| formula | space group | functional | onset of direct absorption at 1 per μm [eV] | computed onset above band gap [eV] | onset of direct absorption at 10 per μm [eV] | direct absorption at 589 nm [per μm] | efficiency of an ideal solar cell 0.5 μm thick by direct absorption [%] |
|---|---|---|---|---|---|---|---|
| BeTlKCl4 | No. 11 | r²SCAN shifted to the HSE06 gap with spin–orbit coupling | 5.26 | 0.01 | 5.35 | 0.00 | 0.0 |